Within r2SCAN+rVV10, cesium rubidium copper sulfide (CsRbCu2S2) (No. 11) is found to have a formation energy relative to the convex hull of 1 meV per atom, a crystal binding energy relative to isolated atoms of 3.54 eV/atom and a mass per unit volume of 3.68 g/cm3.

Within r2SCAN+rVV10, K4ZnP2S8 (No. 2) is found to have a formation energy relative to the convex hull of 30 meV per atom, a crystal binding energy relative to isolated atoms of 3.48 eV/atom and a mass per unit volume of 2.37 g/cm3.

barium strontium molybdenum oxide (BaSr3Mo4O12) (No. 129) was studied in r2SCAN+U, where its formation energy relative to the convex hull equals 21 meV per atom and its mass per unit volume equals 6.15 g/cm3.

molybdenum oxide (MoO3) (No. 7) was studied in r2SCAN+rVV10, where its formation energy relative to the convex hull equals 81 meV per atom, its crystal binding energy relative to isolated atoms equals 5.65 eV/atom and its mass per unit volume equals 4.72 g/cm3. As measured, MoO3 (molybdite, orthorhombic, Pnma) has a density of 4.692 g/cm³ (294 K). As measured, MoO3 (rhombic, Pnma) has a cohesive energy of 5.5367 eV per atom (0 K).

Fr2NpO2Br4 (P21/c) was studied in r2SCAN+U, where its formation energy relative to the convex hull equals 17 meV per atom and its mass per unit volume equals 5.33 g/cm3.

K2NaZnB5O10 (No. 15) was studied in r2SCAN meta-GGA, where its formation energy relative to the convex hull equals 1 meV per atom, its crystal binding energy relative to isolated atoms equals 5.79 eV/atom and its mass per unit volume equals 2.58 g/cm3. As measured, it has a density of 2.663 g/cm³ (monoclinic, single crystal, calculated from X-ray cell, X-ray diffraction).

Within r2SCAN+U+rVV10, Tl2CuCoO4 (Fddd) (remark: One compound that might be among its lowest competing phases, Cu5Co19O32 (structure by analogy, space group R3m, with 56 atoms in its primitive cell), went uncalculated, so the energy above the hull may be too low) is found to have a formation energy relative to the convex hull of 203 meV per atom.

CsLuGeSe3 (No. 11) was studied in r2SCAN+rVV10, where its formation energy relative to the convex hull equals 15 meV per atom, its crystal binding energy relative to isolated atoms equals 4.34 eV/atom and its mass per unit volume equals 5.48 g/cm3.